DFT results

Crystal  Symmetry  Functional  Incompressibility [GPa]
NiCr2O7 (nickel(II) dichromate)  Cmcm, orthorhombic  r2SCAN+U  15